crystal	space group	theory	theoretical VBM–CBM gap [eV]
ZrIrP	F4̄3m, no. 216	DD-RSH-CAM	1.36
Ti₃O₃N₂	Cm, no. 8	DFT-HSE06	2.98